r2SCAN gives AlCCrV [P-3m1] a magnetic moment per atom of 0.00 Bohr magnetons per atom.